{"formula": "manganese monoselenide", "sg": "P3̄m1, trigonal", "case": "under biaxial strain of +2% in the (0001) plane", "xc": "mTASK", "magnetic moment [Bohr magnetons per atom]": 0.00}